DFT results

formula & space group & system & theory & work function Φ [eV] \\
\hline
Ca4Mg3Ag & P4/mmm & (100) surface, ending in 4 Ca over Mg3Ag & r²SCAN & 2.9 \\